DFT results

| Compound | Symmetry | Functional | Remark | Net moment per formula unit [μB] |
|---|---|---|---|---|
| TiPd3Si3 | P21/m | r2SCAN | - | 0.00 |
| Heusler MnCo2Si | - | r2SCAN | - | 5.0 |
| tetragonal CaSiO3 perovskite | I4/mcm | r2SCAN | - | 0.00 |
| NbRhSb | F-43m | HSE06 | - | 1.00 |
| CaTa3C4 | R-3m | r2SCAN | - | 0.00 |
| BiRu2O5 | P4/mmm | r2SCAN+rVV10 | - | 0.00 |
| Sr2LaFeO6 | Fm-3m | B1WC | not the ground state | 3.0 |
| FeNiIr2 | I-4m2 | r2SCAN | - | 4.0 |
| Co4Zn | R-3m | r2SCAN | the magnetic order is undecided | 0.00 |
| ZrIrCoAl | F-43m | PBEsol+SOC | other calculations of this phase find no net moment | 0.99 |
| AlC8 | P6/mmm | r2SCAN | - | 0.00 |
| FeO | C2/c | B3LYP | - | 0.00 |
| FeCo3 | Fm-3m | r2SCAN | - | 8.57 |
| Pb3(AsO4)2 | C2 | PBE | - | 0.00 |
| CaCu2O2 | I41/amd | r2SCAN | - | 0.00 |
| GdFePt | Imma | PBE | another spin order may be lower | 9.20 |